Formula	Space group	Theory	Result
PbZrS₃	Pnma	r2SCAN meta-GGA	electron Fröhlich coupling constant 2.43; conduction-band polaron binding energy 69 meV; Fröhlich coupling constant α for holes 2.15; polaron binding energy for holes 63 meV; averaged LO-phonon energy E_LO 29 meV
Ca₄TiSn₃Si₄O₂₀	P1̄	r2SCAN meta-GGA	electron Fröhlich coupling constant 17.9; averaged LO-phonon energy E_LO 59 meV
Cu₃PSe₂S₂	Pmn2₁	r2SCAN meta-GGA	electron Fröhlich coupling constant 0.119; conduction-band polaron binding energy 3.6 meV; electron polaron effective mass 0.20 m₀; averaged LO-phonon energy E_LO 31 meV
GeSi₂As₃	C2/m	r2SCAN+rVV10 and r2SCAN	electron Fröhlich coupling constant 0.071; conduction-band polaron binding energy 2.4 meV; electron polaron effective mass 0.36 m₀; Fröhlich coupling constant α for holes 0.105; polaron binding energy for holes 3.5 meV; polaron mass for holes 0.60 m₀
cobalt antimony sulfide	Pbca	r2SCAN meta-GGA	electron Fröhlich coupling constant 0.333; conduction-band polaron binding energy 10 meV; electron polaron effective mass 2.6 m₀; averaged LO-phonon energy E_LO 30 meV
sodium cyanate	R3m	r2SCAN meta-GGA	electron Fröhlich coupling constant 3.32; conduction-band polaron binding energy 146 meV; electron polaron effective mass 1.4 m₀; Fröhlich coupling constant α for holes 7.54; averaged LO-phonon energy E_LO 41 meV
In₂Te₂S	Imm2	r2SCAN+rVV10 and r2SCAN	electron Fröhlich coupling constant 0.492; conduction-band polaron binding energy 9.6 meV; electron polaron effective mass 0.16 m₀; Fröhlich coupling constant α for holes 0.949; averaged LO-phonon energy E_LO 19 meV
ordered Sr₀.₅Ca₀.₅F₂	R3̄m	r2SCAN meta-GGA	electron Fröhlich coupling constant 3.84; conduction-band polaron binding energy 212 meV; electron polaron effective mass 1.3 m₀; Fröhlich coupling constant α for holes 9.82; averaged LO-phonon energy E_LO 52 meV